Compound; Symmetry; System; Functional; ΔE_ads(CO) at a metal/metalloid cation site [eV]; ΔE_ads(H₂O) at a metal/metalloid cation site [eV]; Adsorption energy difference (CO minus H₂O) at a metal or metalloid cation site [eV]
FeVSi2O6; Pbca; (010) surface, on: cation; r²SCAN+U; -1.14; -1.30; 0.16